Calculated properties

RuAu in P-6m2, hexagonal was studied in DFT-LDA, where its atomic volume equals 15 Å³ per atom.